DFT results

V₂RhC (space group P6₃/mmc, hexagonal) was studied in r²SCAN+DMFT at 600 K with a fixed double counting, where its percentage of magnetic-ion-derived states at the poorer edge of the DMFT gap Eg, reported as 0 if Eg is zero or set by a wide band equals 0.00 % and its electronic heat capacity coefficient by DMFT equals 8.64 mJ/(mol K²).